Calculated properties

| crystal | space group | theory | result |
|---|---|---|---|
| YNi5Zn7 | Imm2 | r2SCAN | ħω_p (intraband, unscreened) 4.43 eV; minimum unscreened plasma energy over polarizations 3.07 eV; energy of the lowest plasmon mode 13.47 eV; plasmonic quality factor −ε$_{1}$/ε$_{2}$ at 633 nm 0.39; solar-weighted absorptance of an optically thick sample 34 %; visible transmittance T$_{vis}$ at a film thickness of 10 nm 25 % |
| Ga$_{3}$MgLa | Cmcm | r2SCAN | ħω_p (intraband, unscreened) 3.75 eV; minimum unscreened plasma energy over polarizations 2.54 eV; energy of the lowest plasmon mode 13.33 eV; solar-weighted absorptance of an optically thick sample 46 %; visible transmittance T$_{vis}$ at a film thickness of 10 nm 24 %; width of the hyperbolic region 0.00 eV |
| RuLa$_{3}$Ca$_{2}$ | Immm | r2SCAN | ħω_p (intraband, unscreened) 2.37 eV; minimum unscreened plasma energy over polarizations 1.93 eV; energy of the lowest plasmon mode 9.67 eV; plasmonic quality factor −ε$_{1}$/ε$_{2}$ at 633 nm 0.48; solar-weighted absorptance of an optically thick sample 41 %; visible transmittance T$_{vis}$ at a film thickness of 10 nm 36 % |
| NiLaSi$_{3}$ | Cmmm | r2SCAN | ħω_p (intraband, unscreened) 3.64 eV; minimum unscreened plasma energy over polarizations 2.30 eV; energy of the lowest plasmon mode 15.43 eV; solar-weighted absorptance of an optically thick sample 47 %; visible transmittance T$_{vis}$ at a film thickness of 10 nm 26 %; width of the hyperbolic region 0.00 eV |
| Na2YF6 | P-62m | r2SCAN | ħω_p (intraband, unscreened) 0.87 eV; minimum unscreened plasma energy over polarizations 0.57 eV; energy of the lowest plasmon mode 1.58 eV; energy width of the transparent range above the plasmon 8.79 eV; solar-weighted absorptance of an optically thick sample 79 %; visible transmittance T$_{vis}$ at a film thickness of 10 nm 99 % |
| AlRh$_{5}$Y$_{2}$B$_{2}$ | P4/mbm | r2SCAN | ħω_p (intraband, unscreened) 3.03 eV; minimum unscreened plasma energy over polarizations 2.46 eV; energy of the lowest plasmon mode 13.30 eV; solar-weighted absorptance of an optically thick sample 48 %; visible transmittance T$_{vis}$ at a film thickness of 10 nm 26 %; width of the hyperbolic region 0.00 eV |
| GdLaO$_{2}$ | R$\bar{3}$m | r2SCAN | ħω_p (intraband, unscreened) 3.41 eV; energy of the lowest plasmon mode 14.10 eV; plasmonic quality factor −ε$_{1}$/ε$_{2}$ at 633 nm 1.3; solar-weighted absorptance of an optically thick sample 34 %; visible transmittance T$_{vis}$ at a film thickness of 10 nm 57 %; avg. Im ε$_{inter}$ for λ from 800 to 2500 nm 37 |
| CuPd$_{2}$Zr | Pmmn | r2SCAN | ħω_p (intraband, unscreened) 4.80 eV; minimum unscreened plasma energy over polarizations 3.70 eV; energy of the lowest plasmon mode 11.08 eV; solar-weighted absorptance of an optically thick sample 46 %; visible transmittance T$_{vis}$ at a film thickness of 10 nm 21 %; width of the hyperbolic region 0.00 eV |